Q: What does r2SCAN+rVV10 give for C12H8B2Br2O2 (P21/c)?
A: The single-crystal elastic constant C46 is 0.9 GPa.

Task: estimate the r2SCAN meta-GGA result for IrFe8Zr3 (#160).
Answer: single-crystal elastic constant C11 279 GPa, single-crystal elastic constant C12 105 GPa, single-crystal elastic constant C13 92.8 GPa, single-crystal elastic constant C33 284 GPa, single-crystal elastic constant C44 81.4 GPa and single-crystal elastic constant C14 -10.0 GPa

Task: estimate the r2SCAN meta-GGA result for AlMoSi (#153).
Answer: single-crystal elastic constant C11 374 GPa, single-crystal elastic constant C12 80.5 GPa, single-crystal elastic constant C13 90.7 GPa, single-crystal elastic constant C33 447 GPa, single-crystal elastic constant C44 107 GPa and single-crystal elastic constant C15 -4.7 GPa

Q: What does r2SCAN meta-GGA give for V4P2N (Pbam)?
A: The single-crystal elastic constant C44 is 118 GPa, the single-crystal elastic constant C55 is 166 GPa and the single-crystal elastic constant C66 is 153 GPa.

Q: What does r2SCAN+rVV10 give for caesium silver indium chloride double perovskite?
A: The single-crystal elastic constant C11 is 56.6 GPa, the single-crystal elastic constant C12 is 23.1 GPa and the single-crystal elastic constant C44 is 12.8 GPa.

Task: estimate the r2SCAN+rVV10 result for Y3Ca5Se8 (#166).
Answer: single-crystal elastic constant C11 119 GPa, single-crystal elastic constant C12 31.4 GPa, single-crystal elastic constant C13 45.1 GPa, single-crystal elastic constant C33 105 GPa, single-crystal elastic constant C44 56.6 GPa and single-crystal elastic constant C14 -19.1 GPa

Q: What does r2SCAN+U+rVV10 give for MnSb2F12 (#2)?
A: The single-crystal elastic constant C45 is 0.8 GPa, the single-crystal elastic constant C46 is 1.1 GPa and the single-crystal elastic constant C56 is -5.0 GPa.

Q: What does r2SCAN meta-GGA give for SrHfO3 (R-3)?
A: The single-crystal elastic constant C15 is 15.9 GPa.

Task: estimate the r2SCAN meta-GGA result for WHfCaO6 (#163).
Answer: single-crystal elastic constant C11 267 GPa, single-crystal elastic constant C12 134 GPa, single-crystal elastic constant C13 59.3 GPa, single-crystal elastic constant C33 106 GPa, single-crystal elastic constant C44 45.5 GPa and single-crystal elastic constant C15 11.8 GPa

Q: What does r2SCAN meta-GGA give for Sn2RhY6 (#189)?
A: The single-crystal elastic constant C11 is 89.1 GPa, the single-crystal elastic constant C12 is 46.3 GPa, the single-crystal elastic constant C13 is 58.3 GPa, the single-crystal elastic constant C33 is 70.3 GPa and the single-crystal elastic constant C44 is 41.1 GPa.

Task: estimate the r2SCAN meta-GGA result for RuHf2Ge2 (#127).
Answer: single-crystal elastic constant C11 258 GPa, single-crystal elastic constant C12 181 GPa, single-crystal elastic constant C13 114 GPa, single-crystal elastic constant C33 253 GPa, single-crystal elastic constant C44 106 GPa and single-crystal elastic constant C66 118 GPa

Q: What does r2SCAN+U give for Bi4CoFe3O12 (P1)?
A: The single-crystal elastic constant C45 is -4.3 GPa, the single-crystal elastic constant C46 is 0.6 GPa and the single-crystal elastic constant C56 is 23.3 GPa.